Calculated properties

r²SCAN run on Cu-Ti-In compound Cu2TiIn [P63/mmc, #194] finished: unit cell volume (8 atoms) = 123.4 Å³, volume per atom = 15.42 Å³
SevenNet-l3i5 (machine-learned potential) run on Ag4SnSiS2Te4 [Cm, #8] (remark: doubtful: it relaxed to a cell whose proportions differ from the given one's by over 8%) finished: unit-cell volume = 694.0 Å³, number of formula units Z = 2
r²SCAN run on Pt6SiGe2 [P-6, #174] finished: unit cell volume = 137.0 Å³, number of formula units Z = 1
GGA-PBEsol run on ordered AlP0.25As0.25Sb0.5 [Pm, #6] finished: volume of the unit cell = 201.8 Å³, number of atoms in the cell = 8
SevenNet-l3i5 (machine-learned potential) run on potassium lanthanum hafnium oxide (KLaHf2O6) [Pmm2, #25] finished: volume of the conventional unit cell (10 atoms) = 141.4 Å³
MACE-MPA-0 (machine-learned potential) run on hafnium molybdenum oxide (HfMoO5) [I4mm, #107] finished: unit cell volume = 272.3 Å³, number of formula units Z = 2, volume per atom = 19.45 Å³
SevenNet-0 (machine-learned potential) run on Y-Cd compound YCd3 [Fm-3m, #225] finished: volume of the conventional unit cell = 373.4 Å³, number of formula units Z = 4, volume per atom = 23.34 Å³
GGA-PBEsol run on Ga3SbAs2 [I-4m2, #119] finished: volume of the conventional unit cell = 295.3 Å³, number of atoms in the cell = 12, volume per atom = 24.61 Å³
r²SCAN run on Cs2YAcS4 [R-3m] finished: unit cell volume (hexagonal axes) = 773.5 Å³, number of atoms in the cell = 24
GGA-PBEsol run on LaPdAs [I41md] finished: volume of the unit cell = 264.2 Å³, number of atoms in the cell = 12
r2SCAN+D3(BJ)-ATM run on cesium potassium gallium chloride (CsKGaCl5) [Imm2, #44] finished: conventional cell volume (Z = 2) = 503.2 Å³, volume per atom = 31.45 Å³
r²SCAN run on V-Co-Ni compound VCoNi2 [Cmcm, #63] finished: cell volume V (16 atoms) = 174.2 Å³, volume per atom = 10.89 Å³
GGA-PBEsol run on AlBP2 [P3m1, #156] finished: volume of the conventional unit cell = 189.2 Å³, number of formula units Z = 3
GGA-PBE run on Au3Cu [Pm-3m] finished: cell volume = 67.11 Å³, number of atoms in the cell = 4
HSE06+D3(BJ) run on Ca2TeCl2 [P-3m1, #164] finished: cell volume = 134.1 Å³, number of formula units Z = 1
GGA-PBEsol run on 2H-silver nickelate [P63/mmc, #194] finished: unit cell volume (Z = 2) = 88.77 Å³
rev-vdW-DF2 run on Sn2OH2 [C2/m] finished: unit-cell volume = 338.5 Å³, number of atoms in the cell = 20
r2SCAN+rVV10 run on LaTcOsGe2 [I-4m2] finished: unit cell volume (Z = 2) = 188.8 Å³
r²SCAN run on yttrium oxycyanamide [P-3m1, #164] finished: unit cell volume (Z = 1) = 97.37 Å³, volume per atom = 13.91 Å³
PBE+D3(BJ) run on bismuth sulfide [R-3m, #166] finished: cell volume (hexagonal axes, Z = 3) = 381.8 Å³, volume per atom = 25.46 Å³
r²SCAN run on Ag2GaBS4 [I-4] finished: unit cell volume (16 atoms) = 300.0 Å³
GGA-PBEsol run on Mg2NF [Fd-3m] finished: unit cell volume (64 atoms) = 704.1 Å³
GGA-PBEsol run on Y2BC2 [I4/mmm, #139] finished: cell volume = 140.4 Å³, number of formula units Z = 2
r²SCAN run on kesterite CZTSe finished: volume of the conventional unit cell = 369.8 Å³, number of atoms in the cell = 16, volume per atom = 23.11 Å³